Within isotropic Eliashberg theory in r²SCAN, FeB-type ZrGe is found to have a superconducting temperature by isotropic Eliashberg theory of 0.0 K.

Within isotropic Eliashberg theory in r²SCAN, CaRhBe [P4/nmm] is found to have a superconducting temperature by isotropic Eliashberg theory of 0.0 K.

Within isotropic Eliashberg theory in r²SCAN, LaThRu2As2O2 [P4mm] is found to have a superconducting temperature by isotropic Eliashberg theory of 0.0 K.

monoclinic Sr2Ag3Al [Cm] was studied in isotropic Eliashberg theory in r²SCAN, where its superconducting temperature by isotropic Eliashberg theory equals 0.2 K.

Within isotropic Eliashberg theory in r²SCAN, cubic Sm3InN [Pm-3m] is found to have a superconducting temperature by isotropic Eliashberg theory of 0.0 K.

Within isotropic Eliashberg theory in r²SCAN, Ti3NbMo2C6 [C2/m] is found to have a superconducting temperature by isotropic Eliashberg theory of 13.1 K.